Computed values

## V3Zn2N (space group P4132)
r2SCAN meta-GGA results
isochoric heat capacity (50 K): 13.2 J/(mol K)
isochoric heat capacity (100 K): 56.4 J/(mol K)
isochoric heat capacity (200 K): 105.6 J/(mol K)
isochoric heat capacity (298 K): 125.4 J/(mol K)
isochoric heat capacity (600 K): 142.8 J/(mol K)
isochoric heat capacity (1000 K): 147.0 J/(mol K)

## K₃SbSeS₃ (space group R3c, rhombohedral)
r²SCAN+rVV10 results
isochoric heat capacity (50 K): 76.8 J/(mol K)
isochoric heat capacity (100 K): 136.0 J/(mol K)
isochoric heat capacity (200 K): 176.0 J/(mol K)
isochoric heat capacity (298 K): 188.0 J/(mol K)
isochoric heat capacity (600 K): 196.8 J/(mol K)
isochoric heat capacity (1000 K): 198.4 J/(mol K)

## Li₂B₄O₇ (LTB) (space group I4₁cd, tetragonal)
r2SCAN meta-GGA results
isochoric heat capacity (50 K): 14 J/(mol K)
isochoric heat capacity (100 K): 49 J/(mol K)
isochoric heat capacity (200 K): 118 J/(mol K)
isochoric heat capacity (298 K): 172 J/(mol K)
isochoric heat capacity (600 K): 259 J/(mol K)
isochoric heat capacity (1000 K): 296 J/(mol K)
experimental value: heat capacity = 182.29 J/(mol K) (298.15 K)

## La₃Y₁₃O₂₄ (space group C2, monoclinic)
r2SCAN meta-GGA results
isochoric heat capacity (50 K): 108 J/(mol K)
isochoric heat capacity (100 K): 336 J/(mol K)
isochoric heat capacity (200 K): 668 J/(mol K)
isochoric heat capacity (298 K): 816 J/(mol K)
isochoric heat capacity (600 K): 948 J/(mol K)
isochoric heat capacity (1000 K): 980 J/(mol K)

## β-beryllium oxide (BeO)
r2SCAN meta-GGA results
isochoric heat capacity (50 K): 0.4 J/(mol K)
isochoric heat capacity (100 K): 3.0 J/(mol K)
isochoric heat capacity (200 K): 14.6 J/(mol K)
isochoric heat capacity (298 K): 25.4 J/(mol K)
isochoric heat capacity (600 K): 41.0 J/(mol K)
isochoric heat capacity (1000 K): 46.4 J/(mol K)
experimental value: BeO (hexagonal, P63mc): heat capacity = 25.8 J/(mol K) (ceramic, 99.5% pure)

## FePd5 (space group Cmmm)
r2SCAN meta-GGA results
isochoric heat capacity (50 K): 46.2 J/(mol K)
isochoric heat capacity (100 K): 103.2 J/(mol K)
isochoric heat capacity (200 K): 135.6 J/(mol K)
isochoric heat capacity (298 K): 142.8 J/(mol K)
isochoric heat capacity (600 K): 148.2 J/(mol K)
isochoric heat capacity (1000 K): 148.8 J/(mol K)

## ZnMoO4 (space group P21/c)
r2SCAN meta-GGA results
isochoric heat capacity (50 K): 24.6 J/(mol K)
isochoric heat capacity (100 K): 57.0 J/(mol K)
isochoric heat capacity (200 K): 93.6 J/(mol K)
isochoric heat capacity (298 K): 112.8 J/(mol K)
isochoric heat capacity (600 K): 136.2 J/(mol K)
isochoric heat capacity (1000 K): 144.6 J/(mol K)

## MgCd₄O₅ (space group I4/m, tetragonal)
r2SCAN meta-GGA results
isochoric heat capacity (50 K): 47 J/(mol K)
isochoric heat capacity (100 K): 112 J/(mol K)
isochoric heat capacity (200 K): 187 J/(mol K)
isochoric heat capacity (298 K): 216 J/(mol K)
isochoric heat capacity (600 K): 240 J/(mol K)
isochoric heat capacity (1000 K): 246 J/(mol K)

## Cr₄GeTe₈ (space group F4̄3m, cubic)
r²SCAN+rVV10 results
isochoric heat capacity (50 K): 130 J/(mol K)
isochoric heat capacity (100 K): 233 J/(mol K)
isochoric heat capacity (200 K): 295 J/(mol K)
isochoric heat capacity (298 K): 311 J/(mol K)
isochoric heat capacity (600 K): 321 J/(mol K)
isochoric heat capacity (1000 K): 322 J/(mol K)

## BiSb₃Te₆ (space group R3̄m, rhombohedral)
r²SCAN+rVV10 results
isochoric heat capacity (50 K): 154 J/(mol K)
isochoric heat capacity (100 K): 217 J/(mol K)
isochoric heat capacity (200 K): 241 J/(mol K)
isochoric heat capacity (298 K): 245 J/(mol K)
isochoric heat capacity (600 K): 248 J/(mol K)
isochoric heat capacity (1000 K): 249 J/(mol K)

## AgCoO₂ (silver cobalt oxide) (space group P6₃/mmc, hexagonal)
r²SCAN+U results
isochoric heat capacity (50 K): 11.2 J/(mol K)
isochoric heat capacity (100 K): 28.0 J/(mol K)
isochoric heat capacity (200 K): 55.2 J/(mol K)
isochoric heat capacity (298 K): 72.8 J/(mol K)
isochoric heat capacity (600 K): 91.2 J/(mol K)
isochoric heat capacity (1000 K): 96.4 J/(mol K)

## Pr₃Si₂O₈Cl (space group C2/c, monoclinic)
r2SCAN meta-GGA results
isochoric heat capacity (50 K): 49 J/(mol K)
isochoric heat capacity (100 K): 120 J/(mol K)
isochoric heat capacity (200 K): 207 J/(mol K)
isochoric heat capacity (298 K): 255 J/(mol K)
isochoric heat capacity (600 K): 315 J/(mol K)
isochoric heat capacity (1000 K): 336 J/(mol K)

## L10 manganese aluminum (MnAl)
r2SCAN meta-GGA results
isochoric heat capacity (50 K): 5.0 J/(mol K)
isochoric heat capacity (100 K): 21.2 J/(mol K)
isochoric heat capacity (200 K): 38.6 J/(mol K)
isochoric heat capacity (298 K): 44.4 J/(mol K)
isochoric heat capacity (600 K): 48.4 J/(mol K)
isochoric heat capacity (1000 K): 49.4 J/(mol K)

## GeI2 (space group P63mc)
r²SCAN+rVV10 results
isochoric heat capacity (50 K): 48.9 J/(mol K)
isochoric heat capacity (100 K): 66.0 J/(mol K)
isochoric heat capacity (200 K): 72.3 J/(mol K)
isochoric heat capacity (298 K): 73.8 J/(mol K)
isochoric heat capacity (600 K): 74.4 J/(mol K)
isochoric heat capacity (1000 K): 74.7 J/(mol K)

## Ho2O2(SO4) (space group C2/c)
r2SCAN meta-GGA results
isochoric heat capacity (50 K): 28.8 J/(mol K)
isochoric heat capacity (100 K): 71.1 J/(mol K)
isochoric heat capacity (200 K): 125.1 J/(mol K)
isochoric heat capacity (298 K): 156.6 J/(mol K)
isochoric heat capacity (600 K): 198.0 J/(mol K)
isochoric heat capacity (1000 K): 213.3 J/(mol K)

## pyrochlore Lu₂V₂O₇
r²SCAN+U results
isochoric heat capacity (50 K): 44 J/(mol K)
isochoric heat capacity (100 K): 97 J/(mol K)
isochoric heat capacity (200 K): 175 J/(mol K)
isochoric heat capacity (298 K): 216 J/(mol K)
isochoric heat capacity (600 K): 256 J/(mol K)
isochoric heat capacity (1000 K): 267 J/(mol K)